- BaU2O7 (I4/mmm): r²SCAN+rVV10 total spin moment 0.00 μB/formula unit
- Lu3Cu4Si4 (Immm): r2SCAN total spin moment 0.00 μB/formula unit
- BeAl2O4 (Pnma): HSE06 total spin moment 0.00 μB/formula unit
- Na8Pd3As (R3m): r2SCAN total spin moment 0.00 μB/formula unit
- Eu3Al2P4 (C2/c): PBE+U total spin moment 21.00 μB/formula unit
- Pr2RuI2 (P-3m1): r²SCAN+rVV10 (remark: 4f moments left out) total spin moment 0.00 μB/formula unit
- Mn5Mo (C2/m): PBEsol (remark: another spin order may be lower) total spin moment 4.67 μB/formula unit
- Mg4Ti5N9 (C2/m): r2SCAN total spin moment 0.00 μB/formula unit
- YbFe2O4 (R-3m): r²SCAN+D4 (remark: in its own antiferromagnetic order) total spin moment 0.00 μB/formula unit
- Li3FeF6 (R-3): r²SCAN+rVV10 total spin moment 0.00 μB/formula unit
- NaMg4Ta4WRu2 (P4/mmm): r2SCAN total spin moment 0.00 μB/formula unit
- VNiSi (Pnma): r2SCAN total spin moment 0.00 μB/formula unit
- Ti8ON4 (R-3m): r2SCAN total spin moment 0.00 μB/formula unit
- Hf5Hg3 (I4/mcm): r2SCAN (remark: the magnetic order is undecided) total spin moment 1.97 μB/formula unit
- Nb2MnCo2Ga (R-3m): r2SCAN total spin moment 3.6 μB/formula unit
- TiCu2Pd (P4/mmm): r2SCAN (remark: another spin order may be lower) total spin moment 1.63 μB/formula unit